Task: estimate the HSE03 result for lutetium orthotantalate (P2/c, No. 13).
Answer: volume of the unit cell (12 atoms) 148.7 Å³

Task: estimate the DFT-r2SCAN result for ThAu2InAl (Pnma).
Answer: volume of the unit cell 439.6 Å³ and number of atoms in the cell 20

Task: estimate the DFT-HSE06 result for Sr$_2$YScAu$_4$Zn$_4$ (C2/m, No. 12).
Answer: volume of the unit cell 545.1 Å³, number of formula units Z 2 and volume per atom 22.71 Å³

Q: What does DFT-HSE06 give for inverse spinel magnesium gallium oxide (Imma, No. 74)?
A: The volume of the unit cell (28 atoms) is 282.5 Å³.

Q: What does PET-MAD-S 1.6 (machine-learned potential) give for NaLiAgBi (F$\bar{4}$3m, No. 216)?
A: The volume of the unit cell is 342.7 Å³, the number of formula units Z is 4 and the volume per atom is 21.42 Å³.

Task: estimate the DFT-r2SCAN result for MnFe3PtCo (Pmm2) (remark: doubtful).
Answer: volume of the unit cell 77.44 Å³, number of formula units Z 1 and volume per atom 12.91 Å³

Q: What does DFT-HSE06 give for Hf3TaPt4Si4 (Pm)?
A: The volume of the unit cell is 188.5 Å³ and the number of formula units Z is 1.

Q: What does r2SCAN+D3(BJ) give for Ni3GeS2 (P63/mmc)?
A: The volume of the unit cell is 177.2 Å³ and the number of formula units Z is 2.

Q: What does PET-OMat-S (machine-learned potential) give for Ag$_2$Fe$_2$Rh$_8$AlGa$_3$ (I4/mmm, No. 139)?
A: The volume of the unit cell is 457.2 Å³ and the number of atoms in the cell is 32.

Task: estimate the MACE-MPA-0 (machine-learned potential) result for Sc$_8$InGaN$_{10}$ (P$\bar{1}$, No. 2).
Answer: volume of the unit cell (20 atoms) 228.7 Å³

Task: estimate the r2SCAN+D3(BJ)-ATM result for Rb$_2$VF$_2$Cl$_4$ (C2/m, No. 12).
Answer: volume of the unit cell (Z = 2) 445.4 Å³

Task: estimate the r2SCAN+rVV10 result for K2AgAuCl6 (C2/m).
Answer: volume of the unit cell 531.4 Å³ and number of atoms in the cell 20

Task: estimate the MACE-MPA-0 (machine-learned potential) result for HfPdNiAl (P-3m1).
Answer: volume of the unit cell (8 atoms) 126.3 Å³

Q: What does DFT-r2SCAN give for YCo$_2$Ge$_2$ (Fmmm, No. 69)?
A: The volume of the unit cell (20 atoms) is 310.4 Å³.

Task: estimate the PET-OMat-S (machine-learned potential) result for Fe$_6$InGe (P4/mmm, No. 123).
Answer: volume of the unit cell (8 atoms) 103.4 Å³

Task: estimate the DFT-r2SCAN result for tetrapotassium divanadate (C2/m, No. 12).
Answer: volume of the unit cell 489.1 Å³ and number of formula units Z 2